Simulation summary

| Crystal | Symmetry | System | Theory | Remark | Result |
|---|---|---|---|---|---|
| Tl3VSe4 | I-43m | - | r2SCAN+SOC | - | volume per atom 29.7 Å^3/atom |
| Pd4Au2Ga | P1 | - | r2SCAN | - | 4d orbital population per Pd atom (occupied states) 9.4; centre of gravity of the occupied Pd 4d states with respect to the Fermi energy -2.54 eV; 5d orbital population per Au atom (occupied states) 9.7; centre of gravity of the occupied Au 5d states with respect to the Fermi energy -4.21 eV; 4s orbital population per Ga atom (occupied states) 1.2; centre of gravity of the occupied Ga 4s states with respect to the Fermi energy -7.04 eV |
| beta-Si3N4 | P63/m | interstitial H atom complexed with a N-site vacancy | PBE0 | v_N–H_i(-4) may not be converged; at or just beyond a band edge in HSE06 | (3-/4-) CTL above the VBM 6.29 eV; (3-/4-) CTL below the CBM 0.24 eV |
| Sr3Au2 | R-3 | Sr vacancy (V_Sr) diffusion, path: the easiest | r2SCAN on a learned potential's paths | - | migration energy 1.09 eV |
| Sr2CaSnN | P4/mmm | - | r2SCAN+rVV10 | - | bandwidth of hyperbolic dispersion 0.00 eV; average interband ε₂ between 800 and 2500 nm 9.6 |
| Hf2Sb3Te | Cm | - | r2SCAN+rVV10 | - | average Hf Bader charge 1.48 e; average Sb Bader charge -0.67 e; average Te Bader charge -0.96 e |
| Ti(0001)/monolayer BiOI | - | - | r2SCAN+rVV10 with HSE06 band edges | this method failed a lab check: a barrier's change between two contacts, against spectra | barrier height ΦBp 2.68 eV |
| CoP2O6 | C2/c | - | r2SCAN+U | - | phonon cut-off frequency ν_max 1374 cm⁻¹; zone-center wavenumber νLO of the highest longitudinal mode 1361 cm⁻¹; average phonon wavenumber 520 cm⁻¹; first-moment Debye temperature 998 K; widest gap in the phonon density of states 112 cm⁻¹; vibrational zero-point energy 96.8 meV/atom |
| Li2CdMoF8 | C2/m | - | HSE06 | - | calculated minimum direct energy gap 2.41 eV |
| La5RuAg | C2/c | - | r2SCAN | - | shortest La–Ru bond length 2.65 angstrom; shortest La–Ag bond length 3.06 angstrom |
| t-ZrO2(001)/tetragonal AgTaF6(001) | - | - | r2SCAN+rVV10 | - | work of separation (WoS) 0.73 J/m²; shortest film–substrate distance 2.22 angstrom; interfacial dipole energy 0.81 eV |
| Sr(SCN)2 | C2/c | interstitial H atom, at the allowed chemical potentials that minimize its formation energy | r2SCAN with HSE06 band edges | - | midgap formation energy 2.04 eV |